Formula; Space group; Functional; Width of the hyperbolic frequency range [eV]; Interband ε_2 averaged over 800–2500 nm
La3Pd4In2; No. 12; r²SCAN; 0.00; 36
Mg6AgAl2; No. 189; r²SCAN; 0.00; 69
Sr2PdPt3Ga4; P-4m2; r²SCAN; 0.00; 45
CaIr2In3; Cmcm; r²SCAN; 0.00; 32